We ran r2SCAN with HSE06 band edges on an In-on-Mo antisite (In_{Mo}) in monoclinic bismuth indium molybdenum oxide (Bi3InMo2O12) [C2/c, no. 15] (growth conditions most conducive to defect formation) and found that its defect formation energy of the 0 charge state for EF at the valence band edge is 4.24 eV, its defect formation energy of the -2 charge state for EF at the valence band edge is 6.67 eV and its defect formation energy of the -3 charge state for EF at the valence band edge is 7.93 eV.